DFT results

Crystal; Space group; Functional; Result
Tl2PdCl6; Fm-3m; GGA-PBE; "volumetric mass density 4.77 g/cc; energy above the lowest-energy combination of other phases -20 meV per atom; atomization energy per atom 2.58 eV per atom"
PbS; #12; G0W0 from r²SCAN (with r²SCAN's spin-orbit coupling added); "calculated smallest direct gap from G0W0 with spin-orbit coupling 1.02 eV; calculated energy of the minimum direct gap above Eg in G₀W₀ with SO coupling 0.00 eV"